First-principles data

| Compound | Symmetry | Functional | DOS at the Fermi level [per eV per atom] |
|---|---|---|---|
| rhombohedral HfTi<sub>2</sub>Fe<sub>9</sub> | R-3m | r²SCAN | 0.37 |